Simulation summary

Within r2SCAN meta-GGA, Ba2YIrO6 in Fm-3m is found to have a one-dimensional r.m.s. amplitude of vibration of barium atoms at 0 K of 0.038 angstrom, a one-dimensional r.m.s. amplitude of vibration of yttrium atoms at 0 K of 0.033 angstrom, a one-dimensional r.m.s. amplitude of vibration of iridium atoms at 0 K of 0.025 angstrom and a one-dimensional r.m.s. amplitude of vibration of oxygen atoms at 0 K of 0.061 angstrom.
Ti2InN(0001) on a CaIn2P2(0001) substrate was studied in r²SCAN+rVV10 (remark: this method failed a lab check: work of separation), where its work of separation per unit area equals 2.71 J m-2.
Within r²SCAN and HSE06, Gd2WO6 in P212121 is found to have a vibrational frequency with the highest IR intensity of 346 cm-1, a band strength A of the most intense IR absorption of 1172 km/mol, a total infrared absorption intensity of 10028 km/mol and a highest polar LO phonon frequency of 839 cm-1.
Within r2SCAN meta-GGA, Y2NiP in Amm2 is found to have a logarithmic derivative of the magnetic moment with respect to volume of -3.24 and a bulk modulus of elasticity of 93.6 GPa.
Valence-band holes in Ba2Ta2O7 in C2/m was studied in HSE06 + spin-orbit coupling, where its absolute Seebeck coefficient S(T = 600 K) at doping level N = 1e+18 cm⁻³ equals 779 μV/K, its absolute Seebeck coefficient S(T = 600 K) at doping level N = 1e+19 cm⁻³ equals 581 μV/K, its absolute Seebeck coefficient S(T = 600 K) at doping level N = 1e+20 cm⁻³ equals 383 μV/K and its absolute Seebeck coefficient S(T = 600 K) at doping level N = 1e+21 cm⁻³ equals 190 μV/K.
ordered Ga0.875Al0.125Sb in F-43m was studied in r²SCAN+rVV10, where its directionally averaged linear thermal expansion coefficient αL at 1000 K equals 6.8 ppm/K and its directionally averaged linear thermal expansion coefficient αL at 1300 K equals 6.9 ppm/K.
Ba6PS2I3 in C2/m was studied in r²SCAN+rVV10, where its Ba 5d projected DOS at the Fermi level (states/eV per Ba atom) equals 0.76, its P 3p projected DOS at the Fermi level (states/eV per P atom) equals 0.043, its S 3p projected DOS at the Fermi level (states/eV per S atom) equals 0.024 and its I 5p projected DOS at the Fermi level (states/eV per I atom) equals 0.032.
Within HSE06 + spin-orbit coupling, valence-band holes in Ga2Te2S in Imm2 is found to have an absolute Seebeck coefficient S(T = 300 K) at doping level N = 1e+18 cm⁻³ of 433 μV/K, an absolute Seebeck coefficient S(T = 300 K) at doping level N = 1e+19 cm⁻³ of 250 μV/K, an absolute Seebeck coefficient S(T = 300 K) at doping level N = 1e+20 cm⁻³ of 128 μV/K and an absolute Seebeck coefficient S(T = 300 K) at doping level N = 1e+21 cm⁻³ of 53 μV/K.
RaAc2Mn2O7 in I4/mmm was studied in r²SCAN+U, where its unsigned on-site spin magnetic moment (Mn, w/ SOC) equals 3.56 μB and its total spin moment M_spin with spin–orbit coupling (SOC) equals 8.00 μB per formula unit.
Within r²SCAN + spin-orbit coupling, conduction electrons in Ag2HgGeS4 in I-42m (remark: The undoped crystal's own electrons and holes change the coefficient by 10 μV/K or more up to 10¹⁸ per cm³ at 900 K, and the second set's often at heavier doping and lower temperature too. Those values hang on the gap, and on giving electrons and holes the same relaxation time. r2SCAN usually makes a gap too narrow. HSE06 gives these bands a gap of 1.22 eV) is found to have an absolute Seebeck coefficient S(T = 300 K) at doping level N = 1e+18 cm⁻³ of -228 μV/K, an absolute Seebeck coefficient S(T = 300 K) at doping level N = 1e+19 cm⁻³ of -82 μV/K and an absolute Seebeck coefficient S(T = 300 K) at doping level N = 1e+20 cm⁻³ of -26 μV/K.
CaAc2RhO6 in P21/c was studied in r2SCAN meta-GGA, where its average electron effective mass equals 4.20 m0.
SnSiSe4 in P-42c was studied in r²SCAN and r²SCAN+rVV10, where its εs equals 10.
Within PBEsol+U, the neutral O self-interstitial in Sr2CuP2O8 in C2/m (26-atom cell) (remark: not the ground state; doubtful: the run may have ended in a false, metastable or unconverged electronic or spin state) is found to have a M_tot per cell of 0.000 μB and a maximum site-projected spin moment of 0.000 μB.
ScZrSnC in P63mc was studied in MACE-MPA-0 (machine-learned potential), where its lowest optical phonon frequency at Γ (imaginary shown as negative) equals 57.47 cm-1.
Cs2TcOF5 in I4mm was studied in r2SCAN meta-GGA, where its fully spin-polarised energy range at the top of the valence band equals 2.77 eV and its opposite-spin conduction band edge above the CBM equals 0.77 eV.
Within r2SCAN meta-GGA, MnRuAs in P-62m is found to have a real dielectric function ε1(633 nm) of 11 and an optical dielectric constant (imaginary part, 633 nm) of 21.
Within r2SCAN meta-GGA, Li4U3TiS8 in R-3m is found to have a NN Ti–S separation of 2.63 angstrom, a NN Li–S separation of 2.68 angstrom and a NN U–S separation of 2.75 angstrom.
Within r2SCAN meta-GGA, Y5AuAl4 in P4/mmm is found to have a ⟨q_Bader⟩(Y) of 1.44 e, a ⟨q_Bader⟩(Au) of -1.81 e and a ⟨q_Bader⟩(Al) of -1.34 e.
Within r²SCAN+rVV10, C14H10N4 in P21/c is found to have an energy above the convex hull of 277 meV/atom, a cohesive energy Ec of 5.27 eV per atom and a ρ of 1.43 g cm⁻³.
ordered MnS0.25Te0.75 in R3m (on the lattice of Zn4STe3) was studied in BLYP, where its magnetization M equals 2.2 Bohr magnetons per atom.
Within r²SCAN+rVV10, R-3m HgIn(11-20) on P63/mmc Mo2GaC(10-10) is found to have a work of separation per unit area of 1.64 J m-2, a shortest distance across the interface of 2.50 angstrom and a contact potential difference (CPD) of -0.25 eV.
Within r2SCAN meta-GGA, Sr2MgRh4Bi3 in P-4m2 is found to have a principal component of the electric field gradient at the strontium site of 1.28 ×10²¹ V/m², an EFG asymmetry (Sr) of 0.01, a magnitude of the Sr quadrupole coupling constant of 9.44 MHz, a frequency of the uppermost Sr NQR line of 1.57 MHz, a principal component of the electric field gradient at the magnesium site of 0.28 ×10²¹ V/m² and an EFG asymmetry (Mg) of 0.00.
Within HSE06 hybrid DFT, MoAu5 in Cmmm (remark: not the ground state) is found to have a lowest optical phonon frequency at Γ (imaginary shown as negative) of 66.68 cm-1.
RbZn(HSeO3)2Br in P2/c was studied in r2SCAN meta-GGA, where its magnitude of the Zn quadrupole coupling constant equals 12.6 MHz, its frequency of the uppermost Zn NQR line equals 3.56 MHz, its principal component of the electric field gradient at the hydrogen site equals 2.91 ×10²¹ V/m², its EFG asymmetry (H) equals 0.14, its magnitude of the H quadrupole coupling constant equals 0.201 MHz and its frequency of the uppermost H NQR line equals 0.158 MHz.